First-principles data

| Formula | Space group | System | Functional | Remark | Formation energy [eV/atom] |
|---|---|---|---|---|---|
| tetragonal Ir1 Pt3 Sc2 Si4 | P-4m2, #115 | - | DFT-r2SCAN | - | -1.05 |
| Sn(NH3)ICl | P1 | - | r2SCAN+rVV10 | - | -0.63 |
| orthorhombic Al5 Ge1 Ru6 | Cmmm, #65 | - | r2SCAN+rVV10 | - | -0.66 |
| monoclinic Cl8 K2 Pb3 | C2/m, #12 | - | r2SCAN+rVV10 | - | -1.66 |
| Ti3Rh6Fe2Ir | C2/m | - | PET-OMat-S (machine-learned potential) | - | -0.54 |
| Ag4CuSn3Se8 | C2/m | - | DFT-r2SCAN | - | -0.28 |
| orthorhombic Ag1 Sb1 Sn1 | Amm2, #38 | - | optB86b-vdW | doubtful: it includes the strain energy of another functional's geometry | 0.08 |
| tetragonal As1 Ba1 Cd1 F1 | P4/nmm, #129 | - | r2SCAN+rVV10 | - | -2.12 |
| Ga2Te5 | Cmc21 | - | r2SCAN+rVV10 | - | -0.28 |
| orthorhombic Np1 O4 Sr2 | Pbam, #55 | - | DFT-r2SCAN | - | -3.31 |
| K4TeO5 | I4 | - | DFT-r2SCAN | - | -1.60 |
| cubic Fe3 Nb1 | Pm-3m, #221 | - | MACE-MPA-0 (machine-learned potential) | - | 0.03 |
| Ba4SrAu2S8 | I4/mmm | - | DFT (LDA) | doubtful: it includes the strain energy of another functional's geometry | -1.52 |
| hexagonal Ni6 Ti1 Zn1 | P-6m2, #187 | - | DFT-PBEsol | - | -0.28 |
| cubic Li1 Pd1 Si1 Y1 | F-43m, #216 | - | DFT (LDA) | - | -0.77 |
| Sr3WO6 | P21/c | - | DFT-r2SCAN | - | -2.99 |
| orthorhombic Co1 Si2 Tc1 | Ibam, #72 | spin polarization neglected | DFT-r2SCAN | - | -0.36 |
| BaSr4O5 | R-3m | - | r2SCAN+rVV10 | - | -2.97 |
| monoclinic Bi2 Li1 O6 Pt1 | P21/c, #14 | - | DFT-r2SCAN | - | -1.20 |
| tetragonal Ruddlesden–Popper Ca3Mn2O7 | - | - | DFT-r2SCAN | - | -2.72 |
| ZnAlON | Pmc21 | - | DFT-r2SCAN | - | -1.64 |
| monoclinic Al1 Ga3 Sc3 | C2/m, #12 | - | DFT-r2SCAN | - | -0.63 |
| tetragonal La2 O5 W1 | P4/m, #83 | - | DFT-r2SCAN | - | -3.21 |
| monoclinic Bi1 Rh1 Sr1 | P21/m, #11 | - | r2SCAN+rVV10 | - | -0.58 |